HSE06 run on sphalerite ZnSe, pair made of a Li substitutional on Zn and a Zn vacancy (remark: Li_Zn–v_Zn can rearrange into a lower defect) finished: transition level above valence band (0/-1) = 0.32 eV, transition level below conduction band (0/-1) = 2.09 eV, transition level above valence band (-1/-2) = 1.15 eV, transition level below conduction band (-1/-2) = 1.27 eV, transition level above valence band (-2/-3) = 1.36 eV, transition level below conduction band (-2/-3) = 1.06 eV
DD-RSH-CAM run on In4CdAs4Se (R3m), C substitutional on As, site at 0 0 0.25, multiplicity 3, Wyckoff letter a finished: transition level above valence band (0/-1) = 0.04 eV, transition level below conduction band (0/-1) = 0.49 eV
HSE06 run on 2H-MoS2 (P63/mmc), pair made of a C substitutional on S and a C substitutional on S finished: transition level above valence band (0/-1) = 0.35 eV, transition level below conduction band (0/-1) = 1.09 eV, transition level above valence band (-1/-2) = 0.87 eV, transition level below conduction band (-1/-2) = 0.57 eV
HSE06 run on MgCu2SiTe4 (I-42m), Li substitutional on Mg finished: transition level above valence band (0/-1) = 0.07 eV, transition level below conduction band (0/-1) = 1.49 eV
r2SCAN with HSE06 band edges run on wurtzite-derived BeSiN2, Si self-interstitial (remark: further charges may be stable) finished: transition level above valence band (0/-1) = 5.36 eV, transition level below conduction band (0/-1) = 1.14 eV
PBE0 run on CaF2 (Fm-3m), pair made of a La substitutional on Ca and a La substitutional on Ca (remark: the host may rearrange around La_Ca–La_Ca(-1)) finished: transition level above valence band (0/-1) = 8.96 eV
r2SCAN with HSE06 band edges run on wolframite-type NbScO4 (P2/c), Mg substitutional on Sc (remark: further charges may be stable) finished: transition level above valence band (+3/0) = 0.78 eV, transition level below conduction band (+3/0) = 4.35 eV, transition level above valence band (0/-1) = 0.94 eV, transition level below conduction band (0/-1) = 4.19 eV
DD-RSH-CAM run on wurtzstannite ZnCu2GeS4, N substitutional on S, site at 0 0.68 0.36, multiplicity 2, Wyckoff letter a (remark: further charges may be stable) finished: transition level above valence band (0/-1) = 1.31 eV, transition level below conduction band (0/-1) = 1.01 eV
HSE06 run on Sr2OCN2 (R-3m), S substitutional on N (remark: further charges may be stable) finished: transition level above valence band (+1/-1) = 2.91 eV, transition level below conduction band (+1/-1) = 2.01 eV
PBE0 run on beta-Si3N4, P substitutional on Si finished: transition level above valence band (+1/-1) = 4.40 eV
HSE06 run on La3SbS6 (Cmc21), Mg on La's site, site 8b at 0.19 0.4 0.08 (remark: further charges may be stable) finished: transition level above valence band (+1/-1) = 0.42 eV, transition level below conduction band (+1/-1) = 1.57 eV
HSE06 run on Ag2CaO4 (I41/a), Ag vacancy finished: transition level above valence band (0/-1) = 2.02 eV, transition level below conduction band (0/-1) = 0.46 eV
r2SCAN with HSE06 band edges run on löllingite (FeAs2), P substitutional on As finished: transition level above valence band (+1/0) = 0.55 eV, transition level below conduction band (+1/0) = 0.76 eV, transition level above valence band (0/-1) = 0.89 eV, transition level below conduction band (0/-1) = 0.42 eV
HSE06 run on CaHfS3 (Pnma), N on S's site, site 4c at 0.47 0.25 0.62 finished: transition level above valence band (+3/-1) = 0.47 eV, transition level below conduction band (+3/-1) = 1.87 eV
HSE06 run on CuBaSeF (P4/nmm), Cu vacancy finished: transition level above valence band (0/-1) = 0.10 eV, transition level below conduction band (0/-1) = 2.45 eV
DD-RSH-CAM run on CuPt-ordered Ga0.5Al0.5As, As vacancy, site at 0 0 0.62, multiplicity 3, Wyckoff letter a (remark: further charges may be stable) finished: transition level above valence band (+3/+1) = 0.29 eV, transition level below conduction band (+3/+1) = 1.64 eV, transition level above valence band (+1/-1) = 0.93 eV, transition level below conduction band (+1/-1) = 0.99 eV, transition level above valence band (-1/-3) = 1.76 eV, transition level below conduction band (-1/-3) = 0.16 eV
r2SCAN+rVV10 with HSE06 band edges run on SnHgCu2Te2Se2 (C2), Mg substitutional on Cu finished: transition level above valence band (+1/0) = 0.37 eV, transition level below conduction band (+1/0) = 0.00 eV
HSE06 run on 4H-SiC (P63mc), As on Si's site next to O on C's site finished: transition level above valence band (+3/+2) = 0.09 eV, transition level below conduction band (+3/+2) = 3.05 eV, transition level above valence band (+2/+1) = 0.62 eV, transition level below conduction band (+2/+1) = 2.52 eV
r2SCAN+rVV10 with HSE06 band edges run on 2H-MoSe2 (P63/mmc), Fe on Mo's site finished: transition level above valence band (+1/0) = 0.29 eV, transition level below conduction band (+1/0) = 1.10 eV, transition level above valence band (0/-1) = 0.75 eV, transition level below conduction band (0/-1) = 0.65 eV, transition level above valence band (-1/-2) = 1.17 eV, transition level below conduction band (-1/-2) = 0.22 eV
HSE06 run on amorphous O66.67Zr33.33, vanadium substitutional on Zr, averaged over sites (remark: this method failed its lab check; a learned potential made the glass) finished: transition level above valence band (+1/0) = 1.82 eV, transition level below conduction band (+1/0) = 3.39 eV, transition level above valence band (0/-1) = 2.72 eV, transition level below conduction band (0/-1) = 2.49 eV, transition level above valence band (-1/-2) = 4.28 eV, transition level below conduction band (-1/-2) = 0.93 eV
r2SCAN+rVV10 with HSE06 band edges run on CuYBaTe3 (Cmcm), Te vacancy, 8f lattice site located at 0, 0.36, 0.56 (remark: further charges may be stable) finished: transition level above valence band (+2/0) = 0.74 eV, transition level below conduction band (+2/0) = 0.43 eV
DD-RSH-CAM run on O3-NaRhO2 (R-3m), Mg on Na's site (remark: further charges may be stable) finished: transition level above valence band (+1/0) = 3.32 eV, transition level below conduction band (+1/0) = 1.03 eV
r2SCAN+rVV10 with HSE06 band edges run on zinc-blende MgTe, Te self-interstitial (remark: further charges may be stable) finished: transition level above valence band (+2/0) = 0.62 eV, transition level below conduction band (+2/0) = 2.71 eV, transition level above valence band (0/-2) = 3.10 eV, transition level below conduction band (0/-2) = 0.23 eV
HSE06 run on ordered In1.5Al0.5O3 (R-3), O vacancy, 18f lattice site located at 0.02, 0.2, 0.4 (remark: further charges may be stable) finished: transition level above valence band (+2/0) = 2.73 eV, transition level below conduction band (+2/0) = 0.61 eV